Calculated properties

zirconium copper arsenide (Zr6CuAs2) [P-62m, #189] was studied in DFT-r2SCAN, where its modulus of elasticity in shear equals 71.3 GPa, its Young's modulus E equals 180 GPa, its Poisson's ratio ν equals 0.26, its theoretical density equals 7.10 g/cc, its bulk modulus equals 127 GPa and its Ranganathan–Ostoja-Starzewski anisotropy index equals 0.08. Within DFT-r2SCAN, Au2Zn8Sn intermetallic [C2/m, #12] is found to have a density of states at the Fermi level of 0.33 per eV per atom. ordered In0.5Al1.5NP [P3m1, #156] was studied in OFR2, where its average volume per atom equals 16 Å³ per atom. The Mo(i) defect in rhombohedral yttrium oxyfluoride (at the allowed chemical potentials that minimize its formation energy) was studied in r2SCAN with HSE06 band edges (remark: further charges may be stable), where its formation energy for E_F in the middle of the band gap equals 4.39 eV. Si(100) (Fd-3m)/MgIn2S4(100) (Fd-3m) was studied in r2SCAN+rVV10 with HSE06 band edges, where its VBO (Si relative to MgIn2S4) equals 1.84 eV and its CBO (Si relative to MgIn2S4) equals 0.224 eV. Cu2Al2Se3S [C2] was studied in DFT-r2SCAN, where its electron effective mass at 7° from the normal to the bc plane equals 0.18 mₑ, its electron effective mass along a direction 7° from [001] equals 0.19 mₑ and its effective electron mass in the b direction equals 0.20 mₑ. potassium tritelluride [Pnma, #62] was studied in r2SCAN+rVV10 (remark: without LO-TO splitting), where its highest-frequency Γ mode without LO–TO splitting equals 160 cm⁻¹. Within DFT-r2SCAN, La4PdGa intermetallic [C2/c, #15] is found to have a density of states at the Fermi level of 0.88 per eV per atom. Within DFT-r2SCAN, Mn3Pt intermetallic [P6_3/mmc, #194] (in the Mn3Pb lattice) is found to have a softest optical mode frequency at q = 0 (negative if unstable) of -62.79 cm⁻¹. CaZr2Ir2 intermetallic [I4/mmm, #139] (biaxially strained by -3% in the (001) plane) was studied in DFT-HSE06, where its softest optical mode frequency at q = 0 (negative if unstable) equals 102.9 cm⁻¹. Within r2SCAN+rVV10, GeSb6Te10 [R-3m] is found to have a calculated lowest direct bandgap of 0.36 eV and a calculated band gap in the presence of spin-orbit coupling of 0.00 eV. sodium platinum hydride (Na2PtH4) [I4/mmm, #139] was studied in DFT-r2SCAN, where its conduction-band effective mass parallel to the ab plane equals 0.67 mₑ and its electron effective mass along [001] equals 0.43 mₑ. KHI2 [I4/mcm, #140] was studied in DFT-PBEsol, where its c13 equals 5.63 GPa, its c33 equals 12.82 GPa, its c44 equals 3.88 GPa, its Poisson's ratio (Voigt–Reuss–Hill average) equals 0.275, its polycrystalline P-wave velocity equals 2.246 km s⁻¹ and its v_t (polycrystal) equals 1.252 km s⁻¹. Within r2SCAN+rVV10, amorphous Sn44In29Zn17W10 oxide (remark: a learned potential made the glass) is found to have a Cahill–Pohl κ_min at 300 K of 0.87 W/m-K, a Cahill–Pohl κ_min(T → ∞) of 0.96 W/m-K, a longitudinal speed of sound of 4.64 km s⁻¹ and a shear wave velocity of 2.44 km s⁻¹. barium gadolinium oxide (Ba3Gd2O7) [I4/mmm, #139] was studied in DFT-r2SCAN, where its average volume per atom equals 18 Å³ per atom. Within r2SCAN with HSE06 band edges, the C(Sb) defect in half-Heusler NbRuSb [F-43m, #216] is found to have a zero-phonon line for electron capture in charge state 0 of 0.55 eV, a reorganization energy for electron capture by the q = 0 defect of 0.27 eV, a mean phonon energy ħω for electron capture at q = 0 of 24 meV, a lower-bound Huang-Rhys factor for capture of an electron by the defect with charge 0 of 11.4 and a classical barrier for nonradiative electron capture in the 0 charge state of 0.07 eV.